Crystal; Symmetry; Method; Remark; Total magnetic moment [μB/formula unit]
vanadium tin sulfide VSnS4; P-3m1, trigonal; r2SCAN+rVV10; another spin order may be lower; 1.00